DFT results

When TiNiGe (space group Pnma) is calculated with PBEsol, the unit cell volume (Z = 4) is 162.1 Å³ and the volume per atom is 13.51 Å³.

When Al4SbAs3 (space group P-43m) is calculated with PET-OMat-S+D3(BJ) (machine-learned potential), the unit cell volume is 194.4 Å³ and the number of formula units Z is 1.

We ran r2SCAN on In6N2P3Sb (space group Pm) and found that its unit cell volume is 277.8 Å³ and its number of formula units Z is 1.

When YNi2Ga2C (space group P4/mmm) is calculated with PBEsol, the unit cell volume is 80.60 Å³ and the number of atoms in the cell is 6.

We ran PBEsol, at 300 K with vibrations, on the crystal relaxed again in that on fluorite EuF2 and found that its unit cell volume (Z = 4) is 195.0 Å³.

We ran SevenNet-0 (machine-learned potential) on RbKNaAgF6 (space group F-43m) and found that its unit cell volume is 668.2 Å³, its number of atoms in the cell is 40 and its volume per atom is 16.70 Å³.

When MgGa5 (space group P-62m) is calculated with SevenNet-0 (machine-learned potential), the unit cell volume (6 atoms) is 114.4 Å³.

When Fe2HfO4 (space group Fd-3m) is calculated with MACE-MPA-0 (machine-learned potential), the unit cell volume is 703.1 Å³, the number of formula units Z is 8 and the volume per atom is 12.56 Å³.

We ran r2SCAN on YSc2P3 (space group P4/mmm) and found that its unit cell volume is 243.8 Å³ and its number of formula units Z is 2.

When Ba2SrNAs (space group P4/mmm) is calculated with HSE06, the unit cell volume is 149.8 Å³, the number of atoms in the cell is 5 and the volume per atom is 29.95 Å³.

When NaMoCl6 (space group P42/m) is calculated with r²SCAN+U+rVV10, the unit cell volume is 402.7 Å³ and the number of formula units Z is 2.

When Ba3AlAs3 (space group Cmce) is calculated with r2SCAN, the unit cell volume (56 atoms) is 1844 Å³ and the volume per atom is 32.92 Å³.

We ran r2SCAN on Ca5In2Sn (space group I4/mcm) and found that its unit cell volume is 1038 Å³, its number of formula units Z is 4 and its volume per atom is 32.45 Å³.

When Ca4GeP (space group P4/mmm) is calculated with MACE-MPA-0 (machine-learned potential), the unit cell volume (Z = 1) is 171.6 Å³.

When Cs3GaO3 (space group C2/m) is calculated with PBEsol, the unit cell volume (Z = 4) is 633.1 Å³.

When ZrCr6Ga2Al4 (space group Immm) is calculated with PBE, the unit cell volume is 374.9 Å³ and the number of atoms in the cell is 26.

We ran r²SCAN+SOC on TaTi2SiC4 (space group P3m1) and found that its unit cell volume (Z = 1) is 101.5 Å³ and its volume per atom is 12.69 Å³.

We ran AM05 on rutile ZnF2 (space group P42/mnm) and found that its unit cell volume is 70.50 Å³ and its number of atoms in the cell is 6.

When Rh2PtZn4 (space group I4/mmm) is calculated with r2SCAN, the unit cell volume is 208.9 Å³ and the number of formula units Z is 2.

When YbAgIn2 (space group Cmcm) is calculated with HSE06, the unit cell volume is 393.0 Å³, the number of atoms in the cell is 16 and the volume per atom is 24.56 Å³.

When EuNiGa6 (space group P4/mmm) is calculated with r2SCAN, the unit cell volume (8 atoms) is 142.1 Å³.

We ran r2SCAN on HfTa2NbC3 (space group R3m) and found that its unit cell volume (hexagonal axes) is 268.0 Å³ and its number of formula units Z is 3.

We ran PBEsol on SiCO4 (space group P21) and found that its unit cell volume is 128.4 Å³ and its number of formula units Z is 2.

We ran MACE-MPA-0 (machine-learned potential) on NbSe (space group Cmcm) and found that its unit cell volume is 140.5 Å³ and its number of atoms in the cell is 8.

When SrCuCl4 (space group I4/mcm) is calculated with LDA (remark: not the ground state; doubtful), the unit cell volume (Z = 4) is 543.9 Å³ and the volume per atom is 22.66 Å³.

We ran SCAN+rVV10 on TaNb2 (space group Cmcm) and found that its unit cell volume (Z = 4) is 211.8 Å³.

When ordered La2Si0.5Ge0.5S (space group I-4m2) is calculated with r2SCAN, the unit cell volume is 452.7 Å³, the number of atoms in the cell is 16 and the volume per atom is 28.29 Å³.

We ran PBEsol on Mg2Zr (space group P-3m1) and found that its unit cell volume (Z = 2) is 134.9 Å³.

We ran r2SCAN on HfIr2Si2 (space group I4/mmm) and found that its unit cell volume is 153.1 Å³ and its number of formula units Z is 2.

We ran r2SCAN on L12 LaPd3 and found that its unit cell volume (4 atoms) is 74.20 Å³.

When HfNbCN (space group P-6m2) is calculated with MACE-MPA-0 (machine-learned potential), the unit cell volume is 54.40 Å³ and the number of atoms in the cell is 4.

We ran r²SCAN0 on LiSr15(O2)16 (space group Cm) and found that its unit cell volume is 1308 Å³ and its number of formula units Z is 2.